DFT results

Q: What does LDA give for FePdB2 in #74 (FM ordering)?
A: The magnetic moment per atom is 0.18 μ_B/atom.

Task: estimate the PBEsol+U result for CsKMnF2Cl4 in #119.
Answer: magnetic moment per atom 0.33 μ_B/atom

Task: estimate the r2SCAN+U result for Np6PuO12 in P-1.
Answer: magnetic moment per atom 1.37 μ_B/atom

Task: estimate the r2SCAN result for V4GaC2 in #194.
Answer: magnetic moment per atom 0.00 μ_B/atom

Task: estimate the r2SCAN+rVV10 result for Mn2AsPSe8 in #2.
Answer: magnetic moment per atom 0.40 μ_B/atom

Q: What does r2SCAN give for NiPdCu3 in #2?
A: The magnetic moment per atom is 0.00 μ_B/atom.

Q: What does r2SCAN give for K4MgCl6 in R-3c?
A: The magnetic moment per atom is 0.00 μ_B/atom.

Q: What does r2SCAN give for ordered Ba0.75Ca0.25F2 in #139?
A: The magnetic moment per atom is 0.00 μ_B/atom.

Task: estimate the r2SCAN+rVV10 result for Ag2Zn2Cl7 in C2/m.
Answer: magnetic moment per atom 0.00 μ_B/atom

Task: estimate the r2SCAN+rVV10 result for RbEuGeS4 in #4.
Answer: magnetic moment per atom 0.86 μ_B/atom

Q: What does r2SCAN+rVV10 give for H3PO4 in #146?
A: The magnetic moment per atom is 0.00 μ_B/atom.

Task: estimate the r2SCAN result for Fe3CoPt4 in #51.
Answer: magnetic moment per atom 1.64 μ_B/atom

Task: estimate the r2SCAN+rVV10 result for Na2EuInSb2 in #26.
Answer: magnetic moment per atom 0.00 μ_B/atom

Task: estimate the r2SCAN result for Y4Mg5In in C2/m.
Answer: magnetic moment per atom 0.02 μ_B/atom

Task: estimate the r2SCAN result for Li3La2NpS6 in #12.
Answer: magnetic moment per atom 0.00 μ_B/atom

Q: What does vdW-DF-C09 give for Pd2Co3In3 in #189 (in the unit cell of Pd2Au3In3)?
A: The magnetic moment per atom is 0.62 μ_B/atom.